Calculated properties

r2SCAN shifted to the HSE06 gap predicts that Ag1 In1 Mn2 S4 in No. 121 has an index of refraction at 589 nm for light polarized perpendicular to the c-axis of 2.55 and a refractive index at 589 nm for light polarized along c of 2.54.

DFT (r2SCAN) gives Hf1 In1 Nb4 in No. 65 a CIELAB lightness L* of 80, a CIELAB a* of 0.00, a colour coordinate b* of 8 and a CIE 1976 a,b chroma of 8.

r2SCAN+rVV10 with HSE06 band edges predicts that P-3m1 BaMg2Sb2(0001) on F-43m GaAs(110), fit 4 has a valence band lineup (BaMg2Sb2 measured from GaAs) of 0.111 eV and a conduction band lineup (BaMg2Sb2 measured from GaAs) of -0.0290 eV.

r2SCAN+rVV10 predicts that S2 Sn1 Sr1 in No. 8 has an atomic volume of 26.1 A^3/atom.

r2SCAN+rVV10 predicts that C15H6F4INO in P21 has a conduction-band effective mass of 5.80 m_0.

DFT (LDA) predicts that indium tantalate (InTaO4) in No. 65 has a total magnetic moment per atom of 0.00 μ_B/atom.

r2SCAN+rVV10 gives Ba2 S8 Ti3 in No. 12 a stiffness coefficient c46 of 2.6 GPa.

DFT (r2SCAN) predicts that La2MgSiO6 in R-3 (at 300 K) has a percentage ratio of third-order to harmonic forces under classical thermal sampling of 11, a percent of heat-carrying phonon scattering due to four-phonon processes of 11 and a 100 × κC/(κP + κC) of 8.

DFT (r2SCAN) gives a B4 Ca1 O12 Sc3(10-11) slab in No. 155 (outermost layer O, subsurface O and Sc) an electron work function of 6.50 eV.

DFT (r2SCAN) gives Ir1 Ru3 V2 in No. 10 a shear modulus μ of 132 GPa, an elastic modulus (E) of 345 GPa, a negative ratio of transverse to axial strain of 0.31, a density ρ of 12.2 g/cm3, a bulk modulus −V(∂P/∂V) of 297 GPa and a universal anisotropy of 0.28.

PBEsol+DMFT predicts that Cl4 Mg1 Mn1 in No. 10 has a max. long-lived d moment (PM state) of 4.867 Bohr magnetons and a highest instantaneous on-site magnetic moment of the d electrons of 4.880 Bohr magnetons.

hybrid DFT (HSE06) gives Cl2 Ir1 Te1 in No. 12 a theoretical band-gap energy of 1.86 eV.